Simulation summary

film of RuAl(100) on SrO(100); r2SCAN+rVV10 with HSE06 band edges (remark: this method failed a lab check: a barrier's change between two metals on one substrate); electron Schottky barrier: 1.67 eV; hole Schottky barrier: 3.11 eV